Calculated properties

| crystal | symmetry | case | theory | V/N [Å3/atom] |
|---|---|---|---|---|
| LiBaCeS3 | Cmcm | - | r2SCAN+rVV10 | 25.1 |
| Cu2InAlSe4 | I-42m | - | PBEsol | 22.6 |
| NaBH4 | Cmcm | - | PET-MAD-S 1.6 (machine-learned potential) | 9.8 |
| Na2BiSnBr8 | P2/m | - | r2SCAN+rVV10 | 31.7 |
| (NbxFe1−x)2O5 (x = 0.625) | C2/c | random mixed crystal | r²SCAN | 10.9 |
| InGa4PAs4 | Cm | - | PET-OMAD-S (machine-learned potential) | 23.2 |
| In5Ga2N5As2 | R3m | at 3 GPa | SevenNet-0 (machine-learned potential) | 17.3 |
| Zr3Ag2PdAl3 | P-62m | - | OFR2 | 18.0 |
| WPt2 | Immm | - | EAM (force field) | 16.1 |
| DyErSe2Br2 | Pmm2 | - | r2SCAN+rVV10 | 30.1 |
| LaPdSn2 | P4/nmm | - | PET-OMat-S (machine-learned potential) | 25.8 |
| HfSc2Cu | P4/mmm | - | PBEsol | 19.3 |